Computed values

Cu2Cr3TaS8 in R-3m / r²SCAN / net spin moment 0.00 Bohr magnetons per atom
RbPuBrCl3 in C2/m / r²SCAN+U / net spin moment 0.83 Bohr magnetons per atom
TlCo2PaO6 in Cmcm / r²SCAN+U / net spin moment 0.00 Bohr magnetons per atom
Li6Hg3In in P21/m / r²SCAN / net spin moment 0.00 Bohr magnetons per atom